Pt2In3 (space group P-3m1) by DFT (LDA) → density of states within about 0.2 eV of the Fermi energy 0.249 states/eV per atom
Ag2AlSbSe4 (space group P1, No. 1) by hybrid DFT (HSE06) → computed band-gap energy 1.37 eV
NpP (space group Fm-3m) by DFT (PBEsol) → Fermi velocity averaged over the Fermi surface 0.949 10⁵ m/s, spin polarization around the Fermi energy 85.86 %, isotropic shear modulus μ (Hill approximation) 32.72 GPa, Young's modulus (Voigt–Reuss–Hill average) 88.86 GPa, elastic modulus C11 285.1 GPa, elastic modulus C12 13.98 GPa
La3GaO6 (space group Cmc21) by hybrid DFT (HSE06) → computed Eg (direct) 5.65 eV, computed band gap with SOC 5.50 eV, density 6.15 g/cc, energy relative to competing phases 2 meV/atom
Mn2ScO6 (space group P-31m) by r2SCAN+U → absorption cross section per particle volume (C_abs/V) for a small sphere immersed in water, 400 to 700 nm 3.4 μm²/μm³, absorption cross section per particle volume (C_abs/V) for a small sphere immersed in water, 700 to 1350 nm 7.0 μm²/μm³
NiPtIn3 (space group P2/m) by DFT (r2SCAN) → mean bond length between the Ni site and its 10 nearest neighbours 2.799 Å
H6LiSr2Tc (space group P-3m1, No. 164) by DFT (r2SCAN) → stiffness coefficient c11 109 GPa, stiffness coefficient c12 27.2 GPa, stiffness coefficient c13 -0.1 GPa, stiffness coefficient c33 80.6 GPa, stiffness coefficient c44 8.4 GPa, stiffness coefficient c14 2.4 GPa
CNSc3Sn (space group P-3m1, No. 164) by DFT (r2SCAN) → occupation n_2p per C atom 3.4, EF-referenced center of mass of the occupied C 2p partial DOS -1.22 eV, occupation n_2p per N atom 4.3, EF-referenced center of mass of the occupied N 2p partial DOS -4.01 eV
GeOZr3 (space group Cmcm, No. 63) by DFT (r2SCAN) → average interband ε2 from 800 to 2500 nm 35.5, mean absorption cross section per unit volume of a small sphere in water at wavelengths from 700 to 1350 nm 5.6 μm² per μm³, mean absorption cross section per unit volume of a small sphere in water at wavelengths from 400 to 700 nm 15.9 μm² per μm³
cesium tetrathiomolybdate (Cs2MoS4) (space group Pnma, No. 62), (001) surface plane, Cs-terminated, with 2 S beneath by r2SCAN+rVV10 → outward displacement of the outermost Cs atoms relative to the slab centre 0.04 Å
rubidium selenate (Rb2SeO4) (space group Pnma, No. 62) by DFT (r2SCAN) → stiffness coefficient c44 9.1 GPa, stiffness coefficient c55 15.7 GPa, stiffness coefficient c66 14.2 GPa
PRhRu (space group Pnma, No. 62) by DFT (r2SCAN) → R at λ = 450 nm 50 %, R at λ = 550 nm 49 %, R at λ = 633 nm 46 %, R at λ = 650 nm 46 %
TaW5 (space group Cmmm, No. 65) by DFT (r2SCAN) → Ta 5d partial density of states at the Fermi level per eV per Ta atom 0.34, W 5d partial density of states at the Fermi level per eV per W atom 0.26
Al8GaRh2 (space group C2/m, No. 12) by DFT (r2SCAN) (remark: metallic, and in good metals electrons carry most of the heat) → bulk modulus divided by modulus of rigidity 1.94, speed of longitudinal sound waves 6.57 km/s, transverse wave speed cT 3.63 km/s, mean sound velocity vm 4.05 km/s, ΘD 484 K, minimum lattice thermal conductivity 1.2 W/m-K
Cs3Zn2PaO6 (space group P-3m1) by DFT (r2SCAN) → Zn–O nearest-neighbor distance 1.87 Å, Pa–O nearest-neighbor distance 2.19 Å, Cs–O nearest-neighbor distance 3.06 Å
Cu4La3O10Sr (space group Pm, No. 6) by DFT (r2SCAN) → net spin moment 0.00 μ_B/atom
CaAlO(BO3) (space group Ccc2) by DFT (r2SCAN) → root-mean-square displacement of Ca along one axis at 0 K 0.048 Å, root-mean-square displacement of Al along one axis at 0 K 0.045 Å, root-mean-square displacement of B along one axis at 0 K 0.055 Å, root-mean-square displacement of O along one axis at 0 K 0.060 Å
N4RuTi2Zr (space group P-6m2, No. 187), under 3 GPa pressure by DFT (r2SCAN) → relative volume variation -1.196 %
ABW-type AlCsO4Si, p-type transport by HSE06 + SOC → thermopower at room temperature for a doping level of 1e+18 cm⁻³ 727 μV K⁻¹, thermopower at room temperature for a doping level of 1e+19 cm⁻³ 529 μV K⁻¹, thermopower at room temperature for a doping level of 1e+20 cm⁻³ 335 μV K⁻¹, thermopower at room temperature for a doping level of 1e+21 cm⁻³ 158 μV K⁻¹
hcp zinc by DFT (r2SCAN) → interband ε2 at 3 eV 13, interband ε2 at 5 eV 1.5
(121)-oriented Mg5NiPt6 surface (space group Immm, No. 71) by DFT (r2SCAN) → E_surf 1.67 J/m2
LaRhPtP2 (space group P4/nmm) by hybrid DFT (HSE06) → computed band-gap energy 0.00 eV
Mo2Se3Te5W2 (space group Cm, No. 8), under 4 GPa pressure by DFT (r2SCAN) → computed Eg^dir 1.060 eV
iridium (Ir) (space group P6_3/mmc, No. 194) by DFT (r2SCAN) → occupation n_5d per Ir atom 7.8, EF-referenced center of mass of the occupied Ir 5d partial DOS -4.05 eV